Simulation summary

r2SCAN meta-GGA predicts that Tl-1212 Ba2Cu2O7PrTl has an elastic stiffness C11 of 207 GPa, an elastic stiffness C12 of 95.1 GPa, an elastic stiffness C13 of 65.3 GPa, an elastic stiffness C33 of 162 GPa, an elastic stiffness C44 of 50.0 GPa and an elastic stiffness C66 of 75.3 GPa. r2SCAN meta-GGA predicts that Zn substituting for Al in BaAl2O4 (P6322) (1 in 12) has a unit-cell parameter a of 5.213 angstrom, a unit-cell parameter c of 8.939 angstrom, an average bond length at the dopant site (4 nearest neighbors) of 1.898 angstrom and a change in average atomic volume of 0.871 %. r2SCAN meta-GGA gives molybdenum trioxide (P63, no. 173) a mean Bader charge on molybdenum atoms of 2.84 e and a mean Bader charge on oxygen atoms of -0.95 e. HSE06+BSE predicts that HI2Sc (R3m, no. 160) has an E_b^exc of the direct-exciton ground state of 0.326 eV, a first bright exciton energy E_X of 2.725 eV and a refractive index n at 589 nm with electron-hole interaction of 3.060.